DFT results

| Compound | Symmetry | Method | Result |
|---|---|---|---|
| zirconium gallium nitride (Zr3GaN) | Cmcm | GGA-PBEsol | cell volume 334.5 Å³; number of formula units Z 4 |
| copper zinc germanide (CuZn2Ge) | P63/mmc | r²SCAN | conventional cell volume 120.9 Å³; number of formula units Z 2 |
| 3R-MoSe2 | - | LDA | cell volume V (hexagonal axes) 176.9 Å³; number of formula units Z 3 |
| gallium aluminum arsenide (GaAlAs2) | P3m1 | GFN1-xTB (tight binding) | unit cell volume 273.6 Å³; number of atoms in the cell 12 |
| Mg2Sb2O7 | P-1 | GGA-PBEsol | unit cell volume 271.6 Å³; number of atoms in the cell 22; volume per atom 12.34 Å³ |
| Ca2SiO4 | Pna21 | r²SCAN | unit cell volume 361.5 Å³; number of atoms in the cell 28; volume per atom 12.91 Å³ |
| HfVSi2 | Pmmm | r²SCAN | unit-cell volume (4 atoms) 60.27 Å³; volume per atom 15.07 Å³ |
| Rb2HfP2 | Ibam | r²SCAN | volume of the unit cell 684.6 Å³; number of atoms in the cell 20 |
| scandium antimonide (Sc2Sb) | P4/nmm | r²SCAN | volume of the conventional unit cell (Z = 2) 139.7 Å³ |
| Ca-Ag-Zn compound CaAgZn11 | C2/m | r²SCAN | unit cell volume (Z = 2) 409.2 Å³; volume per atom 15.74 Å³ |
| potassium cerium thulium sulfide (K3Ce2TmS6) | C2/m | r2SCAN+rVV10 | unit cell volume 644.2 Å³; number of formula units Z 2 |
| La2PtSi3 | C2 | r²SCAN | unit-cell volume (Z = 2) 262.2 Å³; volume per atom 21.85 Å³ |
| HgK2SiSe4 | I-42m | GGA-PBEsol | unit cell volume (Z = 2) 427.6 Å³ |
| cesium magnesium bromide (Cs3MgBr5) | I4/mcm | r2SCAN+rVV10 | unit cell volume 1386 Å³; number of formula units Z 4 |
| SiCH6Br2 | P-1 | r2SCAN+D4 | unit cell volume 304.8 Å³; number of atoms in the cell 20; volume per atom 15.24 Å³ |
| Cs2Ca(O2)2 | I41/amd | r²SCAN | volume of the unit cell (28 atoms) 538.4 Å³ |